We ran DFT-r2SCAN on N3 Sc2 Y1 (#164) and found that its bulk over shear modulus is 1.32, its longitudinal sound speed is 8.93 km/s, its transverse sound speed is 5.48 km/s, its mean sound speed is 6.05 km/s, its Debye temperature is 777 K and its minimum lattice thermal conductivity is 2.1 W/(m K). We ran DFT-r2SCAN on HfNiAl2 (Cmcm) (remark: metallic, and in good metals electrons carry most of the heat) and found that its bulk over shear modulus is 1.75, its longitudinal sound speed is 5.70 km/s, its transverse sound speed is 3.24 km/s, its mean sound speed is 3.61 km/s, its Debye temperature is 432 K and its minimum lattice thermal conductivity is 1.1 W/(m K). When Cr1 Ga2 Pt4 Sc1 (#123) is calculated with DFT-r2SCAN (remark: metallic, and in good metals electrons carry most of the heat), the bulk over shear modulus is 2.87, the longitudinal sound speed is 4.43 km/s, the transverse sound speed is 2.16 km/s, the mean sound speed is 2.43 km/s, the Debye temperature is 292 K and the minimum lattice thermal conductivity is 0.79 W/(m K). We ran r2SCAN+rVV10 on C5H7N3OS2 (#2) and found that its bulk over shear modulus is 1.90, its longitudinal sound speed is 3.94 km/s, its transverse sound speed is 2.19 km/s, its mean sound speed is 2.44 km/s, its Debye temperature is 335 K and its minimum lattice thermal conductivity is 0.98 W/(m K). When B5 K1 O9 Pb1 (#14) is calculated with DFT-r2SCAN, the bulk over shear modulus is 1.25, the longitudinal sound speed is 4.01 km/s, the transverse sound speed is 2.50 km/s, the mean sound speed is 2.75 km/s, the Debye temperature is 356 K and the minimum lattice thermal conductivity is 0.95 W/(m K). When Cl3 N3 Ti1 (#2) is calculated with r2SCAN+rVV10, the bulk over shear modulus is 1.71, the longitudinal sound speed is 3.19 km/s, the transverse sound speed is 1.83 km/s, the mean sound speed is 2.03 km/s, the Debye temperature is 224 K and the minimum lattice thermal conductivity is 0.52 W/(m K). We ran DFT-r2SCAN on Ag1 Sn1 Y1 (#189) (remark: metallic, and in good metals electrons carry most of the heat) and found that its bulk over shear modulus is 1.80, its longitudinal sound speed is 4.29 km/s, its transverse sound speed is 2.42 km/s, its mean sound speed is 2.70 km/s, its Debye temperature is 280 K and its minimum lattice thermal conductivity is 0.62 W/(m K). When Ca1 Pd5 Sn1 (#123) is calculated with DFT-r2SCAN (remark: metallic, and in good metals electrons carry most of the heat), the bulk over shear modulus is 3.29, the longitudinal sound speed is 4.25 km/s, the transverse sound speed is 1.98 km/s, the mean sound speed is 2.23 km/s, the Debye temperature is 253 K and the minimum lattice thermal conductivity is 0.67 W/(m K). When Te2SO4F6 (P212121) is calculated with DFT-r2SCAN, the bulk over shear modulus is 2.01, the longitudinal sound speed is 2.43 km/s, the transverse sound speed is 1.33 km/s, the mean sound speed is 1.48 km/s, the Debye temperature is 178 K and the minimum lattice thermal conductivity is 0.46 W/(m K). We ran DFT-r2SCAN on Y3Mg3Ag2Au (P-62m) (remark: metallic, and in good metals electrons carry most of the heat) and found that its bulk over shear modulus is 3.27, its longitudinal sound speed is 3.94 km/s, its transverse sound speed is 1.83 km/s, its mean sound speed is 2.07 km/s, its Debye temperature is 215 K and its minimum lattice thermal conductivity is 0.52 W/(m K). We ran DFT-r2SCAN on Al23 Ni6 Y4 (#12) (remark: metallic, and in good metals electrons carry most of the heat) and found that its bulk over shear modulus is 1.52, its longitudinal sound speed is 6.96 km/s, its transverse sound speed is 4.12 km/s, its mean sound speed is 4.56 km/s, its Debye temperature is 536 K and its minimum lattice thermal conductivity is 1.3 W/(m K). We ran DFT-r2SCAN on Ir1 Pd1 V6 (#200) (remark: metallic, and in good metals electrons carry most of the heat) and found that its bulk over shear modulus is 2.17, its longitudinal sound speed is 6.38 km/s, its transverse sound speed is 3.41 km/s, its mean sound speed is 3.81 km/s, its Debye temperature is 476 K and its minimum lattice thermal conductivity is 1.3 W/(m K). When Mg1 Ni8 Sc3 (#160) is calculated with DFT-r2SCAN (remark: metallic, and in good metals electrons carry most of the heat), the bulk over shear modulus is 2.29, the longitudinal sound speed is 6.05 km/s, the transverse sound speed is 3.18 km/s, the mean sound speed is 3.55 km/s, the Debye temperature is 448 K and the minimum lattice thermal conductivity is 1.2 W/(m K). We ran r2SCAN+rVV10 on In2 Se3 (#164) and found that its bulk over shear modulus is 1.94, its longitudinal sound speed is 3.16 km/s, its transverse sound speed is 1.75 km/s, its mean sound speed is 1.95 km/s, its Debye temperature is 196 K and its minimum lattice thermal conductivity is 0.42 W/(m K). We ran DFT-r2SCAN on LaHfNbO6 (P-31c) and found that its bulk over shear modulus is 2.51, its longitudinal sound speed is 5.77 km/s, its transverse sound speed is 2.94 km/s, its mean sound speed is 3.30 km/s, its Debye temperature is 405 K and its minimum lattice thermal conductivity is 1.1 W/(m K). We ran r2SCAN+rVV10 on La6AsP4 (Cmcm) (remark: metallic, and in good metals electrons carry most of the heat) and found that its bulk over shear modulus is 1.98, its longitudinal sound speed is 4.52 km/s, its transverse sound speed is 2.48 km/s, its mean sound speed is 2.77 km/s, its Debye temperature is 268 K and its minimum lattice thermal conductivity is 0.56 W/(m K). We ran DFT-r2SCAN on Ca1 F8 Pd2 (#12) and found that its bulk over shear modulus is 2.52, its longitudinal sound speed is 4.08 km/s, its transverse sound speed is 2.08 km/s, its mean sound speed is 2.33 km/s, its Debye temperature is 286 K and its minimum lattice thermal conductivity is 0.78 W/(m K). We ran r2SCAN+rVV10 on Ba2 Ir1 N1 Sb1 (#123) (remark: metallic, and in good metals electrons carry most of the heat) and found that its bulk over shear modulus is 1.88, its longitudinal sound speed is 3.96 km/s, its transverse sound speed is 2.21 km/s, its mean sound speed is 2.46 km/s, its Debye temperature is 243 K and its minimum lattice thermal conductivity is 0.51 W/(m K). When Hf1 O4 Ti1 (#13) is calculated with DFT-r2SCAN, the bulk over shear modulus is 2.33, the longitudinal sound speed is 6.39 km/s, the transverse sound speed is 3.34 km/s, the mean sound speed is 3.74 km/s, the Debye temperature is 508 K and the minimum lattice thermal conductivity is 1.5 W/(m K). When SrRhO3 (Cmcm) is calculated with DFT-r2SCAN (remark: metallic, and in good metals electrons carry most of the heat), the bulk over shear modulus is 1.95, the longitudinal sound speed is 6.53 km/s, the transverse sound speed is 3.60 km/s, the mean sound speed is 4.01 km/s, the Debye temperature is 520 K and the minimum lattice thermal conductivity is 1.4 W/(m K). When MoNiRu (Cmcm) is calculated with DFT-r2SCAN (remark: metallic, and in good metals electrons carry most of the heat), the bulk over shear modulus is 2.51, the longitudinal sound speed is 6.31 km/s, the transverse sound speed is 3.22 km/s, the mean sound speed is 3.61 km/s, the Debye temperature is 455 K and the minimum lattice thermal conductivity is 1.3 W/(m K). When Mo1 Rh2 V1 (#65) is calculated with DFT-r2SCAN (remark: metallic, and in good metals electrons carry most of the heat), the bulk over shear modulus is 2.16, the longitudinal sound speed is 6.48 km/s, the transverse sound speed is 3.47 km/s, the mean sound speed is 3.87 km/s, the Debye temperature is 478 K and the minimum lattice thermal conductivity is 1.3 W/(m K). We ran DFT-r2SCAN on Ag1 Ca1 La1 Sn1 (#216) (remark: metallic, and in good metals electrons carry most of the heat) and found that its bulk over shear modulus is 1.97, its longitudinal sound speed is 3.78 km/s, its transverse sound speed is 2.08 km/s, its mean sound speed is 2.32 km/s, its Debye temperature is 227 K and its minimum lattice thermal conductivity is 0.48 W/(m K). When Mn1 Nb4 Si1 (#124) is calculated with DFT-r2SCAN (remark: metallic, and in good metals electrons carry most of the heat), the bulk over shear modulus is 1.99, the longitudinal sound speed is 6.25 km/s, the transverse sound speed is 3.43 km/s, the mean sound speed is 3.82 km/s, the Debye temperature is 447 K and the minimum lattice thermal conductivity is 1.1 W/(m K).